Simulation summary

Q: What does SOGGA11 give for a neutral Ge vacancy in Fe4CoGe2 (R-3m) (28-atom cell) (remark: doubtful)?
A: The net magnetic moment of the simulation cell (spin only) is 35.51 μ_B.

Task: estimate the DFT (r2SCAN) result for the (010) face of Ba3Ge4 (Immm, #71) (film 7.5 angstroms in thickness).
Answer: work function φ 3.29 eV

Task: estimate the r²SCAN+rVV10 result for Sr6RhPd (C2/m, #12).
Answer: exfoliation energy 42.9 meV/Å^2, E_exf per atom 280 meV per atom, density of states D(E_F) of the free-standing layer 0.36 per eV per atom, single-layer work function Φ 2.48 eV and layer height h from lowest to highest nucleus 3.92 Å

Task: estimate the DFT (r2SCAN) result for Ag2CdSiSe2S2 (C2, #5).
Answer: strongest IR peak position 493 cm⁻¹, band strength A of the most intense IR absorption 599 km/mol, ΣI_IR 2173 km/mol and highest polar longitudinal optical phonon frequency 519 cm⁻¹

Task: estimate the DFT-PBEsol result for the (11-20) surface of HfTa2W2B4C3 (P-6m2).
Answer: work function φ 4.54 eV

Q: What does DFT (r2SCAN) give for TaCuAl (Amm2, #38) (remark: metallic, and in good metals electrons carry most of the heat)?
A: The ratio of bulk modulus to shear modulus is 1.63, the longitudinal sound velocity is 5.64 km/s, the transverse speed of sound is 3.28 km/s, the mean sound velocity v_m is 3.64 km/s, the Debye temperature T_D is 445 K and the κ_L,min is 1.1 W/(m·K).

Task: estimate the DFT-PBEsol result for In4AlAs4Sb (R3m) (+0.75% shear strain between [1-100] and [11-20]) (remark: without LO-TO splitting).
Answer: highest optical phonon frequency at Γ 348 cm⁻¹

Task: estimate the MACE-MPA-0 (machine-learned potential) result for Pd4Ni3Ga (I4/mmm).
Answer: c44 98.46 GPa, Voigt-Reuss-Hill Poisson ratio ν_VRH 0.326, polycrystalline longitudinal elastic wave velocity v_l 4.965 km/s, speed of sound (shear waves, polycrystal) 2.521 km/s and θ_D from the mean sound velocity 352.4 K

Q: What does r²SCAN+U give for SrAgNiF6 (P2_1/c, #14)?
A: The magnetic polarization J is 0.094 T.

Q: What does DFT (r2SCAN) give for Fe3Ni (P4/mmm, #123)?
A: The spectral reflectance R(λ) at 450 nm is 54 %, the spectral reflectance R(λ) at 550 nm is 55 %, the spectral reflectance R(λ) at 633 nm is 56 % and the spectral reflectance R(λ) at 650 nm is 57 %.

Q: What does DFT-PBEsol give for LuAuOS (Cmme)?
A: The lowest optical-branch frequency at the BZ center (negative for an imaginary mode) is 25.01 cm⁻¹.

Task: estimate the r²SCAN+rVV10 result for SrZrAs2 (R3m).
Answer: electric field gradient V_zz at Sr -6.14 ×10²¹ V/m², quadrupole asymmetry parameter for strontium 0.00, absolute value of the nuclear quadrupole coupling constant of strontium 45.3 MHz, position of the highest-frequency peak in the strontium NQR spectrum 7.55 MHz, electric field gradient V_zz at Zr -2.89 ×10²¹ V/m² and quadrupole asymmetry parameter for zirconium 0.00

Q: What does MS-PBEl give for HfPdAgGa (F-43m, #216)?
A: The volume is 16.6 Å3/atom.

Q: What does DFT (r2SCAN) give for orthorhombic yttrium trifluoride?
A: The shear modulus is 56 GPa and the Young's modulus is 145 GPa.

Q: What does r²SCAN+rVV10 give for AgCu2AsTe4 (I-42m, #121)?
A: The shortest Cu–Te distance is 2.54 Å, the shortest As–Te distance is 2.66 Å and the shortest Ag–Te distance is 2.75 Å.

Q: What does r²SCAN+rVV10 give for Rb2YPaTe4 (P2/m, #10)?
A: The volume is 37.1 Å3/atom.